BaCdPF (P4/nmm)
functional: HSE06
total spin moment: 0.00 μB/formula unit